DFT results

barium cadmium germanide BaCd2Ge2 [I4/mmm] | r2SCAN+rVV10, for the best-conducting or the mean polarisation | first plasmon energy Ep (best-conducting or mean polarisation): 11.27 eV
SrCaPd [Pnma], wavelength: 633, thickness: 10 | PBE, for the best-conducting or the mean polarisation | first plasmon energy Ep (best-conducting or mean polarisation): 8.53 eV
indium telluride In3Te [Pm-3m] | r2SCAN+rVV10, for the best-conducting or the mean polarisation | first plasmon energy Ep (best-conducting or mean polarisation): 11.84 eV
potassium lithium antimonide KLi4Sb4 [Immm] | r2SCAN+rVV10, for the best-conducting or the mean polarisation | first plasmon energy Ep (best-conducting or mean polarisation): 12.91 eV